MgInGa14 (Amm2) by DFT (r2SCAN) => reflectance (450 nm) 89 %, reflectance (550 nm) 88 %, reflectance (633 nm) 88 %, reflectance (650 nm) 88 %
IrZnIn2 (P42/mnm), temperature: 600, bands: hse06, carriers: holes, doping: 19 by AMSET without the carriers' screening of phonons (r²SCAN's bands fitted to HSE06's, with spin-orbit coupling) => Seebeck coefficient with 10¹⁹ holes per cm³ at 600 K by AMSET 400 μV/K, peak power factor with holes at 600 K by AMSET 52.3 μW/(cm K²), peak power factor with holes at 600 K by AMSET along the best axis 67.9 μW/(cm K²), ratio of the best axis's peak power factor with holes at 600 K by AMSET to the worst axis's at that doping 3.2, peak figure of merit with holes at 600 K for an assumed lattice 1.42
InAuSiTe4 (I-4), temperature: 300 by DFT (r2SCAN) => lattice thermal conductivity along c at 300 K by the Boltzmann equation in r2SCAN 0.72 W/(m K)
barium tungstate (I41/amd) by DFT (r2SCAN) => electron density of states mass 1.0 m_e, effective density of conduction states at 300 K 2.6e+19 per cm³, distance to the next conduction band 0.55 eV, hole mass 4.0 m_e, hole density of states mass 13 m_e, effective density of valence states at 300 K 1.2e+21 per cm³